{"formula": "tetragonal TlCu4Se3", "sg": "P4/mmm", "xc": "r2SCAN+rVV10", "calculated density [g/cm³]": 7.62, "energy relative to competing phases [meV atom⁻¹]": 20, "cohesive energy of the solid [eV atom⁻¹]": 3.61, "N(EF) [per eV per atom]": 0.33}
{"formula": "trigonal Au7Ni2Sn2Sb", "sg": "P-3m1", "xc": "DFT (PBEsol)", "calculated density [g/cm³]": 13.54, "average nearest-neighbor distance [Å]": 2.632, "a [Å]": 4.207, "unit-cell parameter c [Å]": 14.84, "first-shell ⟨d⟩ at the Au site [Å]": 3.096}
{"formula": "Li3Nb4O12", "sg": "P1", "xc": "DFT (r2SCAN)", "calculated density [g/cm³]": 4.51, "energy relative to competing phases [meV atom⁻¹]": 87, "cohesive energy of the solid [eV atom⁻¹]": 6.06}
{"formula": "Pt2O3", "sg": "Cmmm", "xc": "DFT (r2SCAN)", "calculated density [g/cm³]": 12.34, "energy relative to competing phases [meV atom⁻¹]": 124, "cohesive energy of the solid [eV atom⁻¹]": 4.44, "N(EF) [per eV per atom]": 0.34}
{"formula": "orthorhombic ordered In0.5Al1.5O3", "sg": "Pbcn", "xc": "DFT (r2SCAN)", "calculated density [g/cm³]": 4.75, "energy relative to competing phases [meV atom⁻¹]": 84, "cohesive energy of the solid [eV atom⁻¹]": 5.88}
{"formula": "tetragonal FePd2Al3", "sg": "P4/mmm", "xc": "DFT (r2SCAN)", "calculated density [g/cm³]": 7.18, "cohesive energy of the solid [eV atom⁻¹]": 4.61, "N(EF) [per eV per atom]": 0.308}
{"formula": "a-Bi-Al-Te-O (cation ratio Bi:Al:Te = 35:19:46)", "xc": "r2SCAN+rVV10", "remark": "a learned potential made the glass", "mass density (ρ) [g/cm³]": 6.28}
{"formula": "tetragonal LaNi2B2", "sg": "I4/mmm", "xc": "DFT (r2SCAN)", "calculated density [g/cm³]": 6.86, "energy relative to competing phases [meV atom⁻¹]": 96, "cohesive energy of the solid [eV atom⁻¹]": 5.52, "N(EF) [per eV per atom]": 0.67}
{"formula": "Co2UN2", "sg": "P-3m1", "xc": "DFT (r2SCAN)", "calculated density [g/cm³]": 11.09, "energy relative to competing phases [meV atom⁻¹]": 463, "cohesive energy of the solid [eV atom⁻¹]": 5.37, "N(EF) [per eV per atom]": 0.52}
{"formula": "amorphous Al63Si37 oxynitride with 22% N", "xc": "r2SCAN+rVV10", "remark": "a learned potential made the glass", "mass density (ρ) [g/cm³]": 2.855, "elastic modulus (E) [GPa]": 140.756, "average cation coordination number": 4.224, "average nearest-neighbor bond length [Å]": 1.768, "energy of formation from the elements [eV atom⁻¹]": -2.642}
{"formula": "MgScGaTiO6", "sg": "P2/m", "xc": "DFT (r2SCAN)", "calculated density [g/cm³]": 4.10, "cohesive energy of the solid [eV atom⁻¹]": 6.08}
{"formula": "trigonal NiAuGe2", "sg": "P-3m1", "xc": "DFT (r2SCAN)", "calculated density [g/cm³]": 10.28, "energy relative to competing phases [meV atom⁻¹]": 42, "cohesive energy of the solid [eV atom⁻¹]": 4.05, "N(EF) [per eV per atom]": 0.41}
{"formula": "amorphous Al47Si42Ta11 oxynitride with 14% N", "xc": "a learned potential", "mass density (ρ) [g/cm³]": 3.315, "atomic density (N) [atoms/nm³]": 75.843, "average cation coordination number": 4.259}
{"formula": "spinel CdAl2O4", "sg": "Fd-3m", "xc": "DFT (r2SCAN)", "calculated density [g/cm³]": 5.21, "energy relative to competing phases [meV atom⁻¹]": 28, "cohesive energy of the solid [eV atom⁻¹]": 5.50}
{"formula": "monoclinic Mo5NiP2", "sg": "C2", "xc": "r2SCAN+rVV10", "calculated density [g/cm³]": 8.94, "energy relative to competing phases [meV atom⁻¹]": 94, "cohesive energy of the solid [eV atom⁻¹]": 5.57, "N(EF) [per eV per atom]": 0.73}
{"formula": "cubic Ag3GeO4", "sg": "P-43n", "xc": "DFT (r2SCAN)", "calculated density [g/cm³]": 6.98, "energy relative to competing phases [meV atom⁻¹]": 21, "cohesive energy of the solid [eV atom⁻¹]": 3.74, "N(EF) [per eV per atom]": 0.34}
{"formula": "monoclinic RbCa(NH2)3", "sg": "C2/c", "xc": "DFT (r2SCAN)", "calculated density [g/cm³]": 2.23}
{"formula": "InAl5P6", "sg": "C222", "xc": "DFT (r2SCAN)", "calculated density [g/cm³]": 2.828, "average nearest-neighbor distance [Å]": 2.386, "a [Å]": 5.547, "unit-cell edge length b [Å]": 16.63, "unit-cell parameter c [Å]": 5.546, "average P-site bond length (4 nearest neighbors) [Å]": 2.403}
{"formula": "tetragonal ordered Sn0.5Si0.5P", "sg": "I-42d", "xc": "DFT (r2SCAN)", "calculated density [g/cm³]": 3.992, "average nearest-neighbor distance [Å]": 2.402, "a [Å]": 6.551, "unit-cell parameter c [Å]": 8.092, "average Sn-site bond length (4 nearest neighbors) [Å]": 2.855}
{"formula": "orthorhombic La3IrO7", "sg": "Cmcm", "xc": "DFT (r2SCAN)", "calculated density [g/cm³]": 7.50}
{"formula": "a-Si-Ta-Sc-O (cation ratio Si:Ta:Sc = 47:33:20)", "xc": "a learned potential", "mass density (ρ) [g/cm³]": 4.231, "atomic density (N) [atoms/nm³]": 67.929, "average cation coordination number": 4.778}
{"formula": "cubic HfTiIrPd", "sg": "F-43m", "xc": "DFT (r2SCAN)", "remark": "elastically unstable", "calculated density [g/cm³]": 13.2}
{"formula": "orthorhombic KNaLi2Mg2Si2S8", "sg": "Pca21", "xc": "r2SCAN+rVV10", "calculated density [g/cm³]": 2.12, "cohesive energy of the solid [eV atom⁻¹]": 4.03}
{"formula": "tetragonal TiCo8", "sg": "I4/mmm", "xc": "DFT (r2SCAN)", "calculated density [g/cm³]": 8.51, "cohesive energy of the solid [eV atom⁻¹]": 4.77, "N(EF) [per eV per atom]": 0.69}